Calculated properties

* Sn3TeS2Se3 (P3m1, no. 156): r2SCAN+rVV10 volume of the unit cell 235.6 Å³, number of atoms in the cell 9